Computed values

WC gives HfNi9Ti8 (space group P31m, no. 157) (remark: doubtful: it includes the strain energy of another functional's geometry) an energy of mixing from NiTi and NiHf in the P31m structure of 10.38 meV/atom.